formula  symmetry  method  conventional cell volume (12 atoms) [Å³]
PdPt$_{2}$Au$_{2}$Ag  Amm2  PET-OMat-S (machine-learned potential)  199.0